First-principles data

crystal & space group & system & method & substitution energy [eV] \\
\hline
NbCrN & P4/nmm & W substituting for Cr (W_Cr), 1 in 8 & r²SCAN & -0.03 \\